{"compound": "Fr2NbIBr5", "space_group": "I4mm, no. 107", "method": "DFT-HSE06", "maximum absolute local magnetic moment on Nb (atomic-sphere integration) [μ_B]": 0.70}
{"compound": "Ba2Pt3SbO12", "space_group": "R-3m, no. 166", "method": "DFT-HSE06", "maximum absolute local magnetic moment on Pt (atomic-sphere integration) [μ_B]": 0.29, "maximum absolute local magnetic moment on O (atomic-sphere integration) [μ_B]": 0.28}
{"compound": "Ni2PdSe2", "space_group": "I4/mmm, no. 139", "method": "DFT-HSE06", "maximum absolute local magnetic moment on Ni (atomic-sphere integration) [μ_B]": 1.09}
{"compound": "CaW3O9", "space_group": "P21/m", "method": "DFT-HSE06", "maximum absolute local magnetic moment on W (atomic-sphere integration) [μ_B]": 0.50}